DFT results

crystal & symmetry & theory & result \\
\hline
InMnF5 & Immm & HSE06 & calculated Eg^dir 4.07 eV \\
Sn2CaS4 & Pnma & HSE06 & calculated Eg^dir 2.21 eV; calculated Eg (with SOC) 1.97 eV; calculated smallest same-k valence-to-conduction gap with SOC 2.20 eV \\
ordered K1.5Na0.5UTe3 & C2/m & HSE06 & calculated Eg^dir 1.90 eV \\
NbBa5N5 & Pbcm & HSE06 & calculated Eg^dir 2.05 eV; calculated Eg (with SOC) 1.92 eV \\
ZnTiMoO6 & P-421m & r2SCANh & calculated Eg^dir 2.74 eV; calculated Eg (with SOC) 2.66 eV; crystallographic density Dx 5.26 g/cm³; energy above the convex hull of competing phases 66 meV/atom \\
AlFeKH6 & P312 & HSE06 & calculated Eg^dir 3.56 eV; calculated Eg (with SOC) 3.49 eV \\
UPb6O12 & R3 & HSE06 & calculated Eg^dir 1.82 eV; calculated Eg (with SOC) 1.74 eV \\
FeBi3O6 & Cmc2_1 & HSE06 & calculated Eg^dir 3.42 eV; calculated Eg (with SOC) 2.92 eV \\